First-principles data

Formula  Symmetry  Method  Result
rubidium yttrium chloride (RbYCl3)  No. 194  r2SCAN+rVV10  unit-cell volume (Z = 2) 290.6 Å³; volume per atom 29.06 Å³
TiV2H  P4/nmm  r²SCAN  unit cell volume 93.20 Å³; number of formula units Z 2